Conduction electrons in Ag2Al2SeS3 in C2 was studied in r²SCAN + SOC, where its S (900 K, doping 1e+18 cm⁻³) equals -449 uV/K, its S (900 K, doping 1e+19 cm⁻³) equals -256 uV/K and its S (900 K, doping 1e+20 cm⁻³) equals -98 uV/K.
The tin-sulfur pair (Sn(Si)–S(O)) in quartz (silicon(IV) oxide) in P3_221 was studied in HSE06 (remark: S_O–Sn_Si(+3) may not be converged), where its E(3+/+) - E_VBM equals 1.07 eV and its E_CBM - E(3+/+) equals 6.72 eV.
Within HSE06, PtSnS4 in C2/m is found to have a calculated band-gap energy of 1.95 eV.
The (001) surface of CaBiO3 in P21/c (ending in CaO over CaO, from the bulk band edges) was studied in r²SCAN, where its E_vac − E_VBM equals 4.08 eV.
Within full matrix elements in PBEsol, on HSE06's bands, YAuS2 in R-3m (carriers: holes) is found to have a hole mobility calculated with full matrix elements of 64 cm² V⁻¹ s⁻¹.
Within r²SCAN, Ca6Al2N in I4/mmm is found to have a nearest-neighbour bond length d(Ca–N) of 2.36 Å and a nearest-neighbour bond length d(Ca–Al) of 3.50 Å.
Within HSE06 + SOC, conduction electrons in In3GaN4 in Cm is found to have a S (300 K, doping 1e+18 cm⁻³) of -205 uV/K and a S (300 K, doping 1e+19 cm⁻³) of -68 uV/K.
Within r²SCAN, In in I41/acd is found to have a nearest-neighbour spacing d(In–In) of 3.04 Å.